First-principles data

At the r2SCAN meta-GGA level, Zr₂CoNi (space group P1̄) shows an imaginary dielectric function ε2 (interband only) at 3 eV of 17 and an imaginary dielectric function ε2 (interband only) at 5 eV of 11.
According to r2SCAN meta-GGA, SrIr₆SiSb₃ (space group P6̄m2) has an imaginary dielectric function ε2 (interband only) at 0.5 eV of 41, an imaginary dielectric function ε2 (interband only) at 0.75 eV of 32, an imaginary dielectric function ε2 (interband only) at 1 eV of 22, an imaginary dielectric function ε2 (interband only) at 1.25 eV of 17, an imaginary dielectric function ε2 (interband only) at 1.5 eV of 17 and an imaginary dielectric function ε2 (interband only) at 2 eV of 21.
According to r2SCAN meta-GGA, VRhZn (space group P4/nmm) has an imaginary dielectric function ε2 (interband only) at 3 eV of 26 and an imaginary dielectric function ε2 (interband only) at 5 eV of 10.
At the r2SCAN+rVV10 level, Ti₃Te₄Se₂ (space group P3m1) shows an imaginary dielectric function ε2 (interband only) at 0.5 eV of 9.3, an imaginary dielectric function ε2 (interband only) at 0.75 eV of 28, an imaginary dielectric function ε2 (interband only) at 1 eV of 23, an imaginary dielectric function ε2 (interband only) at 1.25 eV of 23, an imaginary dielectric function ε2 (interband only) at 1.5 eV of 14 and an imaginary dielectric function ε2 (interband only) at 2 eV of 7.4.
At the r2SCAN meta-GGA level, Hf₂Ni₃Zn₂ (space group R3̄m) shows an imaginary dielectric function ε2 (interband only) at 3 eV of 11 and an imaginary dielectric function ε2 (interband only) at 5 eV of 12.
According to r2SCAN meta-GGA, Y₂Ir₄InSi₃ (space group P4̄m2) has an imaginary dielectric function ε2 (interband only) at 3 eV of 10 and an imaginary dielectric function ε2 (interband only) at 5 eV of 7.6.
At the r2SCAN meta-GGA level, BaCu4As2 (space group Cmmm) shows an imaginary dielectric function ε2 (interband only) at 3 eV of 9.7 and an imaginary dielectric function ε2 (interband only) at 5 eV of 7.4.
At the r2SCAN+rVV10 level, SnN₂Te₂ (space group C2/m) shows an imaginary dielectric function ε2 (interband only) at 3 eV of 8.6 and an imaginary dielectric function ε2 (interband only) at 5 eV of 8.0.
At the r2SCAN meta-GGA level, Ta₂NiP (space group P2₁/m) shows an imaginary dielectric function ε2 (interband only) at 0.5 eV of 39, an imaginary dielectric function ε2 (interband only) at 0.75 eV of 31, an imaginary dielectric function ε2 (interband only) at 1 eV of 25, an imaginary dielectric function ε2 (interband only) at 1.25 eV of 27, an imaginary dielectric function ε2 (interband only) at 1.5 eV of 27 and an imaginary dielectric function ε2 (interband only) at 2 eV of 23.
According to r2SCAN meta-GGA, LaPd₂Al (space group Pnma) has an imaginary dielectric function ε2 (interband only) at 0.5 eV of 69, an imaginary dielectric function ε2 (interband only) at 0.75 eV of 43, an imaginary dielectric function ε2 (interband only) at 1 eV of 38, an imaginary dielectric function ε2 (interband only) at 1.25 eV of 26, an imaginary dielectric function ε2 (interband only) at 1.5 eV of 27 and an imaginary dielectric function ε2 (interband only) at 2 eV of 19.
According to r2SCAN meta-GGA, Cu3P (space group P-3m1) has an imaginary dielectric function ε2 (interband only) at 3 eV of 12 and an imaginary dielectric function ε2 (interband only) at 5 eV of 7.4.
At the r2SCAN meta-GGA level, Sr₃IrIn₃Ge₂ (space group P6̄2m) shows an imaginary dielectric function ε2 (interband only) at 0.5 eV of 10, an imaginary dielectric function ε2 (interband only) at 0.75 eV of 13, an imaginary dielectric function ε2 (interband only) at 1 eV of 23, an imaginary dielectric function ε2 (interband only) at 1.25 eV of 22, an imaginary dielectric function ε2 (interband only) at 1.5 eV of 22 and an imaginary dielectric function ε2 (interband only) at 2 eV of 22.
At the r2SCAN meta-GGA level, ScTaFeRu (space group P4mm) shows an imaginary dielectric function ε2 (interband only) at 0.5 eV of 39, an imaginary dielectric function ε2 (interband only) at 0.75 eV of 29, an imaginary dielectric function ε2 (interband only) at 1 eV of 28, an imaginary dielectric function ε2 (interband only) at 1.25 eV of 27, an imaginary dielectric function ε2 (interband only) at 1.5 eV of 25 and an imaginary dielectric function ε2 (interband only) at 2 eV of 22.
According to r2SCAN meta-GGA, MgTi₅Ir₆ (space group Immm) has an imaginary dielectric function ε2 (interband only) at 0.5 eV of 25, an imaginary dielectric function ε2 (interband only) at 0.75 eV of 16, an imaginary dielectric function ε2 (interband only) at 1 eV of 19, an imaginary dielectric function ε2 (interband only) at 1.25 eV of 21, an imaginary dielectric function ε2 (interband only) at 1.5 eV of 23 and an imaginary dielectric function ε2 (interband only) at 2 eV of 31.
According to r2SCAN meta-GGA, Sc₂ZrInN (space group P4/mmm) has an imaginary dielectric function ε2 (interband only) at 0.5 eV of 5.5, an imaginary dielectric function ε2 (interband only) at 0.75 eV of 3.1, an imaginary dielectric function ε2 (interband only) at 1 eV of 12, an imaginary dielectric function ε2 (interband only) at 1.25 eV of 13, an imaginary dielectric function ε2 (interband only) at 1.5 eV of 11 and an imaginary dielectric function ε2 (interband only) at 2 eV of 27.
According to r2SCAN meta-GGA, Y₅Ni₆ (space group Cmmm) has an imaginary dielectric function ε2 (interband only) at 0.5 eV of 55, an imaginary dielectric function ε2 (interband only) at 0.75 eV of 37, an imaginary dielectric function ε2 (interband only) at 1 eV of 34, an imaginary dielectric function ε2 (interband only) at 1.25 eV of 31, an imaginary dielectric function ε2 (interband only) at 1.5 eV of 28 and an imaginary dielectric function ε2 (interband only) at 2 eV of 22.
According to r2SCAN meta-GGA, Y3NiPd2 (space group P21/m) has an imaginary dielectric function ε2 (interband only) at 3 eV of 10 and an imaginary dielectric function ε2 (interband only) at 5 eV of 6.6.
According to r2SCAN meta-GGA, BaZn2Sn2 (space group P4/nmm) has an imaginary dielectric function ε2 (interband only) at 0.5 eV of 45, an imaginary dielectric function ε2 (interband only) at 0.75 eV of 19, an imaginary dielectric function ε2 (interband only) at 1 eV of 10, an imaginary dielectric function ε2 (interband only) at 1.25 eV of 8.6, an imaginary dielectric function ε2 (interband only) at 1.5 eV of 16 and an imaginary dielectric function ε2 (interband only) at 2 eV of 23.
According to r2SCAN meta-GGA, Ca₂LaNi₄In₂ (space group C2/m) has an imaginary dielectric function ε2 (interband only) at 3 eV of 8.8 and an imaginary dielectric function ε2 (interband only) at 5 eV of 4.4.
At the r2SCAN+rVV10 level, Ba2YSe3 (space group P-3m1) shows an imaginary dielectric function ε2 (interband only) at 0.5 eV of 21, an imaginary dielectric function ε2 (interband only) at 0.75 eV of 12, an imaginary dielectric function ε2 (interband only) at 1 eV of 3.5, an imaginary dielectric function ε2 (interband only) at 1.25 eV of 1.8, an imaginary dielectric function ε2 (interband only) at 1.5 eV of 1.1 and an imaginary dielectric function ε2 (interband only) at 2 eV of 0.43.
At the r2SCAN meta-GGA level, HfTa₅W₆ (space group Immm) shows an imaginary dielectric function ε2 (interband only) at 0.5 eV of 44, an imaginary dielectric function ε2 (interband only) at 0.75 eV of 19, an imaginary dielectric function ε2 (interband only) at 1 eV of 17, an imaginary dielectric function ε2 (interband only) at 1.25 eV of 20, an imaginary dielectric function ε2 (interband only) at 1.5 eV of 21 and an imaginary dielectric function ε2 (interband only) at 2 eV of 13.
At the r2SCAN meta-GGA level, Hf₂Pd₂Cu₂InGa (space group P4̄m2) shows an imaginary dielectric function ε2 (interband only) at 3 eV of 9.8 and an imaginary dielectric function ε2 (interband only) at 5 eV of 13.
According to r2SCAN meta-GGA, ScMg₂Au (space group Cmcm) has an imaginary dielectric function ε2 (interband only) at 0.5 eV of 81, an imaginary dielectric function ε2 (interband only) at 0.75 eV of 49, an imaginary dielectric function ε2 (interband only) at 1 eV of 42, an imaginary dielectric function ε2 (interband only) at 1.25 eV of 37, an imaginary dielectric function ε2 (interband only) at 1.5 eV of 28 and an imaginary dielectric function ε2 (interband only) at 2 eV of 14.
At the r2SCAN meta-GGA level, Y₂PdSi₃ (space group Fmmm) shows an imaginary dielectric function ε2 (interband only) at 0.5 eV of 23, an imaginary dielectric function ε2 (interband only) at 0.75 eV of 21, an imaginary dielectric function ε2 (interband only) at 1 eV of 16, an imaginary dielectric function ε2 (interband only) at 1.25 eV of 13, an imaginary dielectric function ε2 (interband only) at 1.5 eV of 15 and an imaginary dielectric function ε2 (interband only) at 2 eV of 19.